First-principles data

## RuRh2Ga3 (No. 123)
r²SCAN results
hull distance: 12 meV per atom
atomization energy per atom: 4.91 eV/atom
electronic DOS g(E_F): 0.27 per eV per atom
bare Sommerfeld coefficient: 3.78 mJ/(mol K²)
density ρ: 10.59 g/cc

## YMg3Cu (No. 107)
r²SCAN results
hull distance: 101 meV per atom
atomization energy per atom: 2.68 eV/atom
electronic DOS g(E_F): 0.61 per eV per atom
bare Sommerfeld coefficient: 7.25 mJ/(mol K²)
density ρ: 3.31 g/cc

## Sc5Ga2Sn (No. 140)
r²SCAN results
hull distance: 0.0 meV per atom
atomization energy per atom: 4.29 eV/atom
electronic DOS g(E_F): 0.66 per eV per atom
bare Sommerfeld coefficient: 12.40 mJ/(mol K²)
density ρ: 4.63 g/cc
ΔE_f with SOC: -0.656 eV/atom

## ZnAl2 (No. 62)
r²SCAN results
hull distance: 43 meV per atom
atomization energy per atom: 2.84 eV/atom
electronic DOS g(E_F): 0.34 per eV per atom
bare Sommerfeld coefficient: 2.40 mJ/(mol K²)
density ρ: 4.24 g/cc

## Hf3SnCN (No. 164)
r²SCAN results
hull distance: 54 meV per atom
atomization energy per atom: 6.93 eV/atom
electronic DOS g(E_F): 0.19 per eV per atom
bare Sommerfeld coefficient: 2.70 mJ/(mol K²)
density ρ: 12.34 g/cc
ΔE_f with SOC: -1.139 eV/atom

## LaMg2InSi (No. 107)
r²SCAN results
hull distance: 43 meV per atom
atomization energy per atom: 3.33 eV/atom
electronic DOS g(E_F): 0.45 per eV per atom
bare Sommerfeld coefficient: 5.35 mJ/(mol K²)
density ρ: 4.57 g/cc

## Ag4Zn5Al2 (No. 10)
r²SCAN results
hull distance: 94 meV per atom
atomization energy per atom: 2.32 eV/atom
electronic DOS g(E_F): 0.25 per eV per atom
bare Sommerfeld coefficient: 6.4 mJ/(mol K²)
density ρ: 7.50 g/cc

## Sc3CuC2 (P63/mmc)
r²SCAN results
hull distance: 127 meV per atom
atomization energy per atom: 5.63 eV/atom
electronic DOS g(E_F): 0.06 per eV per atom
bare Sommerfeld coefficient: 0.78 mJ/(mol K²)
density ρ: 4.05 g/cc

## ScMgSi (No. 62)
r²SCAN results
hull distance: 81 meV per atom
atomization energy per atom: 3.98 eV/atom
electronic DOS g(E_F): 0.54 per eV per atom
bare Sommerfeld coefficient: 3.78 mJ/(mol K²)
density ρ: 2.83 g/cc

## Sr8InGa2 (Imm2)
r²SCAN results
hull distance: 20 meV per atom
atomization energy per atom: 2.33 eV/atom
electronic DOS g(E_F): 0.34 per eV per atom
bare Sommerfeld coefficient: 8.9 mJ/(mol K²)
density ρ: 3.67 g/cc

## Gd2Rh2Cd (No. 71)
r²SCAN results
hull distance: 1 meV per atom
atomization energy per atom: 4.68 eV/atom
electronic DOS g(E_F): 0.55 per eV per atom
bare Sommerfeld coefficient: 6.50 mJ/(mol K²)
density ρ: 9.82 g/cc

## ordered CaMgGe0.5Si0.5 (No. 187)
r²SCAN results
hull distance: 96 meV per atom
atomization energy per atom: 3.18 eV/atom
electronic DOS g(E_F): 0.10 per eV per atom
bare Sommerfeld coefficient: 0.72 mJ/(mol K²)
density ρ: 2.75 g/cc

## YPt2Zn2 (No. 11)
r²SCAN results
hull distance: 60 meV per atom
atomization energy per atom: 4.53 eV/atom
electronic DOS g(E_F): 0.39 per eV per atom
bare Sommerfeld coefficient: 4.60 mJ/(mol K²)
density ρ: 11 g/cc
ΔE_f with SOC: -0.821 eV/atom

## Ti3PdAl4 (No. 123)
r²SCAN results
hull distance: 19 meV per atom
atomization energy per atom: 4.63 eV/atom
electronic DOS g(E_F): 0.62 per eV per atom
bare Sommerfeld coefficient: 11.60 mJ/(mol K²)
density ρ: 4.75 g/cc

## Sc2MgZn8 (No. 71)
r²SCAN results
hull distance: 102 meV per atom
atomization energy per atom: 2.16 eV/atom
electronic DOS g(E_F): 0.37 per eV per atom
bare Sommerfeld coefficient: 9.6 mJ/(mol K²)
density ρ: 5.80 g/cc

## CaPdGaGe2 (I-4m2)
r²SCAN results
hull distance: 54 meV per atom
atomization energy per atom: 3.90 eV/atom
electronic DOS g(E_F): 0.26 per eV per atom
bare Sommerfeld coefficient: 3.05 mJ/(mol K²)
density ρ: 6.32 g/cc

## MnNi4Zn7 (No. 2)
r²SCAN results
hull distance: 99 meV per atom
atomization energy per atom: 2.81 eV/atom
electronic DOS g(E_F): 0.46 per eV per atom
bare Sommerfeld coefficient: 13.2 mJ/(mol K²)
density ρ: 8.34 g/cc

## Ba4PdZn3 (No. 25)
r²SCAN results
hull distance: 33 meV per atom
atomization energy per atom: 2.37 eV/atom
electronic DOS g(E_F): 0.84 per eV per atom
bare Sommerfeld coefficient: 15.76 mJ/(mol K²)
density ρ: 5.11 g/cc

## SbN2Se2 (C2/m)
r2SCAN+rVV10 results
hull distance: 59 meV per atom
atomization energy per atom: 3.66 eV/atom
electronic DOS g(E_F): 0.47 per eV per atom
bare Sommerfeld coefficient: 5.55 mJ/(mol K²)
density ρ: 4.06 g/cc
ΔE_f with SOC: -0.101 eV/atom

## NiRh3Ir (No. 2)
r²SCAN results
hull distance: 33 meV per atom
atomization energy per atom: 5.60 eV/atom
electronic DOS g(E_F): 1.24 per eV per atom
bare Sommerfeld coefficient: 14.60 mJ/(mol K²)
density ρ: 13.99 g/cc
ΔE_f with SOC: 0.009 eV/atom

## eta-Cu2In
r²SCAN results
hull distance: 104 meV per atom
atomization energy per atom: 3.33 eV/atom
electronic DOS g(E_F): 0.18 per eV per atom
bare Sommerfeld coefficient: 1.26 mJ/(mol K²)
density ρ: 9.00 g/cc

## Ca2RhSnGe (No. 12)
r²SCAN results
hull distance: 35 meV per atom
atomization energy per atom: 4.13 eV/atom
electronic DOS g(E_F): 0.38 per eV per atom
bare Sommerfeld coefficient: 4.45 mJ/(mol K²)
density ρ: 5.29 g/cc
ΔE_f with SOC: -0.779 eV/atom

## LaRu2Ga2 (No. 139)
r²SCAN results
hull distance: 33 meV per atom
atomization energy per atom: 4.92 eV/atom
electronic DOS g(E_F): 0.68 per eV per atom
bare Sommerfeld coefficient: 8.05 mJ/(mol K²)
density ρ: 8.48 g/cc

## YHfPd6 (No. 123)
r²SCAN results
hull distance: 0.0 meV per atom
atomization energy per atom: 5.28 eV/atom
electronic DOS g(E_F): 0.20 per eV per atom
bare Sommerfeld coefficient: 3.76 mJ/(mol K²)
density ρ: 11.44 g/cc
ΔE_f with SOC: -0.896 eV/atom